DFT results

| Formula | Symmetry | System | Functional | Result |
|---|---|---|---|---|
| MgPd5Si | No. 123 | - | r2SCAN | mean interband ε″ (800–2500 nm) 27 |
| Na3LiCoTeO6 | C2 | - | r2SCAN+U | distance to the convex hull 0.0 meV per atom; calculated density 4.56 g/cm³; formation energy with SOC -1.757 eV/atom |
| Pt5NiGe3 | Amm2 | at 12 GPa | r2SCAN | longest Ge–neighbour distance in the first coordination sphere 2.870 Å; change in cell volume -5.357 % |
| CsHgTaCl6 | P312 | - | r2SCAN+rVV10 | mh (∥ ab) 13 m_e; hole effective mass along the c axis 17 m_e |